Simulation summary

| Crystal | Space group | Theory | Result |
|---|---|---|---|
| NaGeI3 | R3m | LDA | volume of the conventional unit cell (hexagonal axes, Z = 3) 595.3 Å³ |
| Bi2AsTe | #166 | PBEsol | volume of the conventional unit cell (hexagonal axes, 12 atoms) 350.5 Å³ |
| Ba3PtZrSe2S4 | #9 | r2SCAN | volume of the conventional unit cell (44 atoms) 1228 Å³ |
| MgCd3Se4 | #12 | HSE06 | volume of the conventional unit cell 358.1 Å³; number of formula units Z 2 |